First-principles data

Crystal  Symmetry  Case  Method  Mean atomic volume [Å3/atom]
Ba2SrCaSe3S  C2/m, no. 12  ordered, space group C2/m, 42% unlike pairs  DFT-HSE06  31.5